Calculated properties

Crystal, Symmetry, Theory, Result
B1 LaN, -, DFT-PBE, volume of the unit cell 149.5 Å³; number of formula units Z 4
K2HfClBr5, I4mm, DFT-PBEsol, volume of the unit cell 566.7 Å³; number of formula units Z 2
CdGa₂O₄, P4̄2m, DFT (r2SCAN), volume of the unit cell (7 atoms) 99.33 Å³
GaIn₃SSe₃, Pm, PBE+D3(BJ), volume of the unit cell 218.6 Å³; number of formula units Z 1
As₃GaIn₃N, P3m1, hybrid DFT (HSE06), volume of the unit cell (Z = 1) 188.5 Å³
Ac₃N₅P, I4/mcm, DFT (r2SCAN), volume of the unit cell 571.3 Å³; number of atoms in the cell 36
CsLi3S2, P-3m1, WC, volume of the unit cell 187.7 Å³; number of formula units Z 1
Co5Pt3Ni2, P4/mmm, DFT-PBEsol, volume of the unit cell 119.8 Å³; number of formula units Z 1